DFT results

- BaGaSb3 (space group Cc): r²SCAN+rVV10 electron mass (at 17° from [10−1]) 0.37 m_e, electron mass (along b) 0.41 m_e, electron mass (at 20° from [101]) 0.51 m_e
- Sc<sub>2</sub>(SeO<sub>4</sub>)<sub>3</sub> (space group P2<sub>1</sub>/c, no. 14): r2SCAN meta-GGA electron mass (at 2° from the normal to the ab plane) 1.4 m_e, electron mass (at 2° from a) 1.9 m_e, electron mass (along b) 2.0 m_e
- RbMo2O2F9 (space group P2/c): r²SCAN+rVV10 electron mass (at 3° from a) 11 m_e
- C<sub>10</sub>H<sub>24</sub>N<sub>2</sub>O<sub>2</sub> (space group P2<sub>1</sub>, no. 4): r²SCAN+rVV10 electron mass (along a) 1.4 m_e, electron mass (along b) 1.8 m_e, electron mass (normal to the ab plane) 15 m_e
- KTmSnCl<sub>6</sub> (space group P312, no. 149): r²SCAN+rVV10 electron mass (in the ab plane) 2.4 m_e, electron mass (along c) 3.6 m_e
- Rb<sub>4</sub>CdSb<sub>2</sub> (space group R-3m, no. 166): r²SCAN+rVV10 electron mass (in the ab plane) 0.28 m_e, electron mass (along c) 0.23 m_e
- Tl2MnCl3F (space group Immm): r²SCAN+U+rVV10 electron mass (along a) 0.24 m_e, electron mass (along b) 0.37 m_e, electron mass (along c) 34 m_e
- Sr<sub>2</sub>ZnRhO<sub>6</sub> (space group R-3, no. 148): r2SCAN meta-GGA electron mass (in the ab plane) 1.9 m_e, electron mass (along c) 1.5 m_e
- NaBrF<sub>6</sub> (space group C2/m, no. 12): r²SCAN+rVV10 electron mass (at 19° from [101]) 2.1 m_e, electron mass (along b) 5.3 m_e, electron mass (at 15° from [10−1]) 23 m_e
- monoclinic cadmium sulfite (space group P21/c): r2SCAN meta-GGA electron mass (at 5° from [10−1]) 0.70 m_e, electron mass (along b) 0.94 m_e, electron mass (at 25° from the normal to the bc plane) 1.2 m_e
- In(TeO<sub>3</sub>)Cl (space group P2<sub>1</sub>/c, no. 14): r²SCAN+rVV10 electron mass (at 9° from [101]) 0.64 m_e, electron mass (along [10−1]) 0.88 m_e, electron mass (along b) 5.4 m_e
- KAgF<sub>4</sub> (space group I4/mcm, no. 140): r2SCAN meta-GGA electron mass (in the ab plane) 12 m_e, electron mass (along c) 3.6 m_e
- CsCd4P3 (space group P4/mmm): r²SCAN+rVV10 electron mass (in the ab plane) 0.19 m_e, electron mass (along c) 7.0 m_e
- CuBrCl (space group Cm, no. 8): r²SCAN+rVV10 electron mass (along b) 3.6 m_e, electron mass (along c) 3.9 m_e
- Rb3VO3S (space group P21/m): r2SCAN meta-GGA electron mass (along b) 4.0 m_e, electron mass (at 19° from [10−1]) 5.5 m_e, electron mass (along [101]) 8.4 m_e
- LuSeBr (space group Pmmn): r²SCAN+rVV10 electron mass (along a) 0.46 m_e, electron mass (along c) 1.0 m_e, electron mass (along b) 1.1 m_e
- K<sub>3</sub>SmTb<sub>2</sub>O<sub>6</sub> (space group C2/m, no. 12): r2SCAN meta-GGA electron mass (at 10° from [101]) 0.68 m_e, electron mass (across that direction) 0.69 m_e
- KCmS<sub>4</sub> (space group P4/nbm, no. 125): r2SCAN meta-GGA electron mass (in the ab plane) 0.55 m_e, electron mass (along c) 7.6 m_e
- Rb<sub>2</sub>Pt<sub>3</sub>Te<sub>4</sub> (space group Fmmm, no. 69): r²SCAN+rVV10 electron mass (along a) 0.33 m_e, electron mass (along c) 0.51 m_e, electron mass (along b) 1.1 m_e
- FeCrO2Cl2 (space group Pmm2): r²SCAN+U+rVV10 electron mass (along a) 3.4 m_e, electron mass (along b) 26 m_e
- Ba<sub>5</sub>PtSe<sub>4</sub> (space group I4/mmm, no. 139): r²SCAN+rVV10 electron mass (in the ab plane) 0.23 m_e
- Mg<sub>4</sub>V<sub>2</sub>O<sub>9</sub> (space group P-3c1, no. 165): r2SCAN meta-GGA electron mass (in the ab plane) 10 m_e, electron mass (along c) 2.7 m_e
- Cs2SrPbBr6 (space group P4/mmm): r²SCAN+rVV10 electron mass (in the ab plane) 0.20 m_e, electron mass (along c) 16 m_e
- C<sub>9</sub>H<sub>11</sub>ClN<sub>4</sub> (space group P-1, no. 2): r²SCAN+rVV10 electron mass (at 3° from b) 3.5 m_e
- PdGeTe<sub>3</sub> (space group C2/m, no. 12): r²SCAN+rVV10 electron mass (at 2° from c) 0.22 m_e, electron mass (along b) 0.32 m_e, electron mass (at 2° from the normal to the bc plane) 0.71 m_e
- RbAgUTe<sub>3</sub> (space group Cmcm, no. 63): r²SCAN+rVV10 electron mass (along c) 1.6 m_e, electron mass (along a) 1.8 m_e, electron mass (along b) 42 m_e
- C22H24N2O6S (space group P1): r²SCAN+rVV10 electron mass (at 3° from [011]) 15 m_e
- CsBaTmCl<sub>6</sub> (space group P-31c, no. 163): r²SCAN+rVV10 electron mass (in the ab plane) 0.52 m_e, electron mass (along c) 0.59 m_e
- monoclinic Ag3RuCl2F6 (space group C2/m): r2SCAN meta-GGA electron mass (at 16° from [101]) 5.2 m_e, electron mass (along b) 12 m_e
- Na2Ge2S5 (space group Cmcm): r2SCAN meta-GGA electron mass (along a) 0.84 m_e, electron mass (along b) 0.99 m_e, electron mass (along c) 1.4 m_e
- LiNbBr6 (space group R-3): r²SCAN+rVV10 electron mass (in the ab plane) 1.3 m_e, electron mass (along c) 3.2 m_e
- MgMnV<sub>5</sub>O<sub>12</sub> (space group P1, no. 1): r²SCAN+U electron mass (at 5° from c) 1.5 m_e, electron mass (at 19° from the normal to the bc plane) 12 m_e, electron mass (at 21° from [11−1]) 13 m_e